Calculated properties

formula  symmetry  method  result
BaGa3In  Fmm2  PET-OMat-S (machine-learned potential)  conventional cell volume 509.4 Å³; number of formula units Z 4
NiAg3  Pm-3m  PET-OMat-S (machine-learned potential)  volume of the unit cell (4 atoms) 63.84 Å³
CdSnN2 (cadmium tin nitride)  R3m  DFT (LDA)  unit cell volume (hexagonal axes, 12 atoms) 182.9 Å³
MgBNi3  Pm-3m  revPBE  unit cell volume 58.91 Å³; number of formula units Z 1
GaAlNAs  P3m1  PET-OMAD-S (machine-learned potential)  conventional cell volume 66.08 Å³; number of formula units Z 1
FePt3Ni12  P4/mmm  MACE-MPA-0 (machine-learned potential)  cell volume V 191.5 Å³; number of atoms in the cell 16
Ta4AlC3 MAX phase  -  BEEF-vdW  volume of the conventional unit cell (16 atoms) 206.6 Å³
Au3Sb  Pm-3m  DFT (r2SCAN)  cell volume (4 atoms) 77.74 Å³
orthorhombic nickel germanide  Pnma  PET-OMAD-S (machine-learned potential)  unit cell volume (8 atoms) 104.8 Å³; volume per atom 13.10 Å³
Sc4AsSe4  I4/m  hybrid DFT (HSE06)  unit cell volume (18 atoms) 400.7 Å³
BaBiO3 (barium bismuthate)  P-1  DFT-PBEsol  unit-cell volume 365.4 Å³; number of atoms in the cell 20
AlB7Sb8  Pmm2  optB88-vdW  volume of the conventional unit cell 400.4 Å³; number of formula units Z 1
TiSi2-type RuAl2  -  PET-MAD-S 1.6 (machine-learned potential)  conventional cell volume (Z = 8) 331.1 Å³
C8H10ClNO3  P-1  r2SCAN+rVV10  cell volume V (46 atoms) 433.8 Å³
BaGeS2  Pm  PET-MAD-S 1.6 (machine-learned potential)  conventional cell volume 106.3 Å³; number of formula units Z 1
Sn2SeCTe5  P3m1  optB88-vdW  cell volume (Z = 1) 271.1 Å³
CaZnSn  P4/nmm  DFT-PBEsol  unit cell volume (6 atoms) 142.7 Å³
Cd6SeS3Te2  C2  DFT (r2SCAN)  unit cell volume (Z = 2) 695.9 Å³
Ca3ZnO4  P-6m2  DFT-PBE  unit cell volume 125.3 Å³; number of atoms in the cell 8
Sc3GaInN5  Imm2  hybrid DFT (HSE06)  volume of the conventional unit cell 223.9 Å³; number of formula units Z 2; volume per atom 11.20 Å³
CaAl2Si2-type BaCd2As2  P-3m1  hybrid DFT (HSE06)  volume of the unit cell (5 atoms) 138.6 Å³; volume per atom 27.71 Å³
In4AlAs5  I-4  DFT-PBEsol  unit cell volume (20 atoms) 539.3 Å³
PbZnSeTe  R3m  DFT-PBE  cell volume (hexagonal axes) 364.2 Å³; number of atoms in the cell 12
K2TiCl4Br2  Imm2  PET-OMAD-S (machine-learned potential)  unit cell volume 491.7 Å³; number of atoms in the cell 18